When ScZnSn in P6$_3$/mmc is calculated with r2SCAN, the phonon energy ħω below which 50% of the resistivity ρ(77 K) arises is 12 meV.

When IrSn2 in Fm-3m is calculated with r2SCAN, the phonon energy ħω below which 50% of the resistivity ρ(77 K) arises is 11 meV.

When Sc$_3$Zn$_3$N in Fd$\bar{3}$m is calculated with r2SCAN, the phonon energy ħω below which 50% of the resistivity ρ(77 K) arises is 20 meV.

We ran r2SCAN on Heusler LuCu2In in Fm-3m and found that its phonon energy ħω below which 50% of the resistivity ρ(77 K) arises is 9.1 meV.

When α-Ta2C in P-3m1 is calculated with PBEsol+SOC, the phonon energy ħω below which 50% of the resistivity ρ(77 K) arises is 17 meV.